DFT results

- CuAu-ordered GaAlN₂ [P4̄m2], temperature: 300, mass of: Al, mass: 69.7: Boltzmann equation in the hybrid HSE06, with Al's mass set to 69.7 orientationally averaged κph at T = 300 K from the BTE with HSE06 force constants and an artificial mass for one element 230.60 W/m-K, lattice thermal conductivity along the most conductive direction at 300 K from the Boltzmann transport equation (HSE06, atomic mass of one element changed) 235.18 W/m-K, smallest eigenvalue of κ_lat (HSE06, phonon BTE, T = 300 K, one element's mass altered) 221.45 W/m-K, HSE06 BTE anisotropy factor of κ_lat (max/min over directions) at T = 300 K with the mass of one atomic species changed 1.06, isotopically pure κ_lat at 300 K (orientational average, phonon BTE, HSE06, mass substitution on one element) 290.26 W/m-K, average phonon linewidth-to-frequency ratio at 300 K from the HSE06 Boltzmann transport equation with the mass of one element altered 0.18 %